DFT results

At the r2SCAN level, Lu(SeO3)Cl (space group Pnma) (at 600 K) shows a κ-weighted median phonon group velocity for transport along the most conductive direction of 2.1 km s⁻¹ and a median lifetime of heat-carrying phonons along the direction of highest thermal conductivity of 2.8 ps.
At the MACE-MPA-0 (machine-learned potential) level, Hf3C2N (space group P-3m1) shows a frequency of the lowest Γ-point optical mode (negative values denote imaginary frequencies) of 91.49 cm-1.